First-principles data

When hexagonal PbTiN2 (P-6m2, no. 187) is calculated with HSE06 hybrid DFT (remark: another spin order may be lower), the net magnetic moment is 1.47 μB/formula unit.
We ran r2SCAN meta-GGA on tetragonal TaCo2Cu (P4/mmm, no. 123) and found that its net magnetic moment is 0.00 μB/formula unit.
When Zr6Cr3Ir2Pd (Cmmm) is calculated with r2SCAN meta-GGA (remark: another spin order may be lower), the net magnetic moment is 3.27 μB/formula unit.
We ran r2SCAN+rVV10 on Bi2CuAlS5 (Immm) and found that its net magnetic moment is 0.00 μB/formula unit.
We ran DFT (PBEsol) on orthorhombic MnFe8Pd2Ni (Pmm2, no. 25) (remark: doubtful; another spin order may be lower) and found that its net magnetic moment is 15.86 μB/formula unit.
When monoclinic Ca3AlN3 (C2/m, no. 12) is calculated with DFT (PBE), the net magnetic moment is 0.00 μB/formula unit.
When byströmite (MgSb2O6) is calculated with HSE06 hybrid DFT, the net magnetic moment is 0.00 μB/formula unit.
When Sr2GeS4 (P21) is calculated with DFT (PBE), the net magnetic moment is 0.00 μB/formula unit.
We ran r2SCAN meta-GGA on Ti3VFe4Sb4 (Pm) and found that its net magnetic moment is 0.50 μB/formula unit.
We ran DFT (PBEsol) on cubic GaCoO3 (Pm-3m, no. 221) (remark: another spin order may be lower) and found that its net magnetic moment is 1.33 μB/formula unit.
We ran r2SCAN meta-GGA on wurtzite-derived MgGeN2 and found that its net magnetic moment is 0.00 μB/formula unit.
We ran r2SCAN meta-GGA on rhombohedral Sc5InN4 (R-3m, no. 166) and found that its net magnetic moment is 0.00 μB/formula unit.